According to PBEsol+D3, Ca4AsSe2Cl (I4/mmm) has a unit cell volume of 398.2 Å³, a number of atoms in the cell of 16 and a volume per atom of 24.88 Å³.

According to SCAN+rVV10, H4PbNCl3 (R3) has a unit cell volume (hexagonal axes) of 513.5 Å³ and a number of atoms in the cell of 27.

According to PBEsol, Zr2Mo2CN3 (Imm2) has a cell volume V (16 atoms) of 178.5 Å³.

According to r²SCAN, YPtAlGe (Cmcm) has a unit cell volume (Z = 4) of 309.4 Å³.

At the PBEsol level, AlSiP (R3m) shows a unit-cell volume (hexagonal axes) of 367.6 Å³ and a number of atoms in the cell of 18.

At the AM05 level, Ba2Sr2Cu (P4/mmm) shows a volume of the conventional unit cell (Z = 1) of 222.0 Å³.

At the PBEsol level, Ti4Si5Ge3 (Cm) shows a cell volume V of 349.8 Å³ and a number of formula units Z of 2.

At the r²SCAN level, TaW (Cmme) shows a volume of the unit cell of 134.7 Å³, a number of atoms in the cell of 8 and a volume per atom of 16.83 Å³.

According to r²SCAN+D4+SOC, Ba3Zn2Sb4 (C2/m) has a unit-cell volume (18 atoms) of 598.9 Å³.

According to PBEsol, SrMg3PbN4 (Cm) has a unit cell volume of 262.3 Å³ and a number of formula units Z of 2.

According to PBEsol, Sc2NbO5 (Cmc21) has a unit cell volume (32 atoms) of 412.6 Å³.

According to LDA, W2Mo2SSe7 (P3m1) has a volume of the unit cell of 231.4 Å³, a number of atoms in the cell of 12 and a volume per atom of 19.29 Å³.

According to WC, Na2MoOF5 (I4mm) has a volume of the conventional unit cell (18 atoms) of 268.5 Å³ and a volume per atom of 14.92 Å³.

At the PBE level, NaAsSTe (Pmm2) shows a unit cell volume of 308.0 Å³ and a number of atoms in the cell of 12.

At the r²SCAN+rVV10 level, BaMgTe2 (I-42d) shows a volume of the conventional unit cell (Z = 4) of 585.6 Å³ and a volume per atom of 36.60 Å³.

At the r²SCAN level, Li3Sb(OH)6Cl2 (R-3m) shows a cell volume (hexagonal axes, Z = 3) of 578.3 Å³.